DFT results

According to HSE06, Cs2O8IBr (I-4m2, tetragonal) has a highest Γ-point phonon frequency of the simulation cell of 925.5 cm-1.
At the PBEsol level, stannite SnCdCu2S4 (I-42m, tetragonal) shows a highest Γ-point phonon frequency of the simulation cell of 338.6 cm-1.
According to PET-OMat-S (machine-learned potential), Y2SiGe (Amm2) has a highest Γ-point phonon frequency of the simulation cell of 283.6 cm-1 and a ΔH_mix relative to YSi (Cmcm) and YGe (Cmcm) of 11.23 meV atom⁻¹.
According to PET-OMAD-S (machine-learned potential), GaIn2AsPSb (P1, triclinic) has a highest Γ-point phonon frequency of the simulation cell of 334.1 cm-1 and a ΔH_mix relative to In2GaAs2Sb (Cm) and In2GaP2Sb (Cm) of -3.158 meV atom⁻¹.
According to SevenNet-0 (machine-learned potential), CaSr3Te4 (Cmmm, orthorhombic) has a highest Γ-point phonon frequency of the simulation cell of 145.4 cm-1.
At the PBEsol level, SnPb3Se2Te2 (Fmm2) shows a highest Γ-point phonon frequency of the simulation cell of 116.5 cm-1 and a ΔH_mix relative to Pb2SeTe (Pmm2) and Sn2SeTe (Pmm2) of 2.884 meV atom⁻¹.
According to rVV10, GaSe (C2/m, monoclinic) (remark: doubtful: it relaxed to a cell whose proportions differ from the given one's by over 8%) has a highest Γ-point phonon frequency of the simulation cell of 287.8 cm-1.
According to MACE-MPA-0 (machine-learned potential), GaAlN2 (Cmmm, orthorhombic) has a highest Γ-point phonon frequency of the simulation cell of 765.0 cm-1 and a ΔH_mix relative to GaN (P42/mnm) and AlN (P42/mnm) of -3.091 meV atom⁻¹.